Calculated properties

r2SCAN+rVV10 predicts that C15H15Cl5Cu5N3S3 (Cm) has a bulk elastic modulus of 25 GPa.
DFT (r2SCAN) gives Pt4CuAl (P21/m) a bulk elastic modulus of 233 GPa.
DFT (r2SCAN) predicts that ZrAgAu (Imm2) has a bulk elastic modulus of 136 GPa.
MACE-MPA-0 (machine-learned potential) predicts that ZnCd4SSeTe3 (Cm) has a bulk elastic modulus of 39 GPa.
DFT (r2SCAN) gives ZrSnO4 (P2/c) a bulk elastic modulus of 183 GPa.
DFT (r2SCAN) gives Ti2FeNi (Fm-3m) a bulk elastic modulus of 151 GPa.
DFT (r2SCAN) predicts that Y2PdAs2 (P63mc) has a bulk elastic modulus of 94 GPa.
DFT (r2SCAN) predicts that Mn4CuAl4Ge (P4/m) has a bulk elastic modulus of 103 GPa.
DFT (r2SCAN) predicts that MgSi16O32 (P2/m) has a bulk elastic modulus of 20 GPa.
DFT-PBEsol gives Sr2ZnIn3 (Cm) a bulk elastic modulus of 41 GPa.
DFT (r2SCAN) predicts that CaFeRhP2 (I-4m2) has a bulk elastic modulus of 93 GPa.
DFT (r2SCAN) predicts that CsMgH3 (Pmmn) has a bulk elastic modulus of 21 GPa.
DFT (r2SCAN) gives NaSc4S5 (R-3m) a bulk elastic modulus of 79 GPa.
r2SCAN+rVV10 gives MgZrN2 (R-3m) a bulk elastic modulus of 193 GPa.
In experiments on CdS (P63mc), the bulk modulus is 59 GPa (hexagonal, 293 K, polycrystal average from single-crystal data). r2SCAN+rVV10 predicts that wurtzite CdS (P63mc) has a bulk elastic modulus of 63 GPa.
r2SCAN+U gives double perovskite Sr2CoUO6 a bulk elastic modulus of 127 GPa.